Computed values

| crystal | space group | theory | remark | ω_max(Γ) [cm⁻¹] |
|---|---|---|---|---|
| BaZrSiO5 | C2/c | r2SCAN | has imaginary modes; without LO-TO splitting | 932 |